compound; space group; system; functional; remark; result
ScSbSe3; -; sheet; LAK; -; hole eff. mass (directional harmonic avg.) 0.455 mₑ
Al2CdO6Te; C2/c; -; r2SCAN; -; calculated Eg 3.53 eV
MgAl2Se4; Pm; -; r2SCANh; -; mean atomic volume 25.6 A^3/atom
BiBrCaTe2; C2/m; -; MACE-MPA-0 (machine-learned potential); -; K0 17 GPa
CaScAu4Zn2; R-3m; -; r2SCAN; -; "avg. Bader charge (Ca) 1.43 e; avg. Bader charge (Sc) 1.68 e; avg. Bader charge (Au) -0.98 e; avg. Bader charge (Zn) 0.40 e"
SrMg2Ag3; Cmcm; -; r2SCAN; -; ρλ along the worst axis 22.9 ×10⁻¹⁶ Ω m²
In3SbTe6Y2; Cm; -; HSE06; -; ΔHf -0.81 eV per atom
(021) Sn2Y surface; Cmcm; Sn-terminated, with Sn and Y beneath; r2SCAN; -; mean tensile surface stress (τ11 + τ22)/2 1.0 N/m
MgMoO4·H2O; P-1; holes; HSE06 + spin-orbit coupling; The holes are so heavy that they may hop rather than move in bands, which the calculation assumes; "maximum S²σ/τ at room temperature 9.6 ×10¹⁰ W/(m K² s); maximum S²σ/τ at 600 K 11 ×10¹⁰ W/(m K² s); maximum S²σ/τ at 900 K 11 ×10¹⁰ W/(m K² s)"
(01-15) BiGaO4Sc surface; R-3m; -; r2SCAN; -; surface formation energy 0.58 J/m2
CMnN2; P-6m2; -; PET-OMat-S (machine-learned potential); -; mean atomic volume 11.7 A^3/atom
IrTi7; I4/mmm; -; EV93; -; calculated Eg 0.00 eV